DFT results

When Th3Pt3Bi4 intermetallic (space group I4mm) is calculated with DFT (r2SCAN), the magnetic moment is 0.00 μB/formula unit.

We ran DFT (r2SCAN) on IrZn16Sn15As24N8 (space group P1) (remark: the magnetic order is undecided) and found that its net moment is 0.75 μB/formula unit.

When the rubidium thallium sulfide RbTlS4 (space group P4/nbm) is calculated with r2SCAN+rVV10, the net magnetic moment is 0.00 μB per formula unit.

We ran r2SCAN+rVV10 on PaCCl3 (space group P-1) and found that its magnetic moment is 0.00 μB per formula unit.

We ran DFT (LDA) on L10 MnNi (remark: other calculations of this phase find no net moment) and found that its total spin moment is 4.17 μB per formula unit.

We ran r2SCAN+rVV10 on TlCuHfSe3 (space group Cmcm) and found that its net magnetic moment is 0.00 μB/formula unit.

We ran r2SCAN+rVV10 on In2SiTe5 (space group Imm2) and found that its magnetic moment is 0.00 μB/formula unit.

When KSbSe2 (space group C2/c) is calculated with DFT (r2SCAN), the total magnetic moment is 0.00 μB/formula unit.

We ran r2SCAN+rVV10 on PtTeSe (space group R3m) and found that its net magnetic moment per f.u. is 0.00 Bohr magnetons.

When BaMnAsP (space group Imm2) is calculated with DFT (r2SCAN), the total magnetic moment is 0.00 μB per formula unit.

When NaLi3Ni4O8 (space group C2/m) is calculated with PBE+U (remark: another spin order may be lower), the total magnetic moment is 4.0 μB per formula unit.

When TiNb3S4Se4 (space group P3m1) is calculated with HSE06+D3(BJ) (remark: another spin order may be lower), the total spin moment is 2.71 μB/formula unit.

We ran DFT-PBE on Mn2PF (space group R-3m) and found that its net magnetic moment is 0.00 μB/formula unit.

When Rb2YPuS4 (space group P2/m) is calculated with r2SCAN+rVV10, the magnetic moment is 5.00 μB per formula unit.

We ran DFT (r2SCAN) on In31ZrN32 (space group Pm-3m) and found that its total magnetic moment per formula unit is 0.00 μB.

We ran r2SCAN+U on CuZn2(AsO4)2 (space group P-1) and found that its net moment is 0.00 μB/formula unit.